[GGA-PBEsol] CuV2S4 (F-43m, no. 216): unit cell volume = 892.6 Å³, number of atoms in the cell = 56, volume per atom = 15.94 Å³